Calculated properties

[DFT-LDA] HfS3 (space group P21/m): conventional cell volume = 153.5 Å³, number of atoms in the cell = 8
[DFT (PBEsol)] GaInNa2Te4 (space group I-4): unit cell volume = 564.7 Å³, number of formula units Z = 2
[DFT (r2SCAN)] MoW5N6 (space group P-6m2): conventional cell volume = 122.9 Å³, number of atoms in the cell = 12, volume per atom = 10.24 Å³
[DFT (PBEsol)] Ir3Ca5S4O8 (space group Amm2) (remark: doubtful): volume of the conventional unit cell (Z = 2) = 587.7 Å³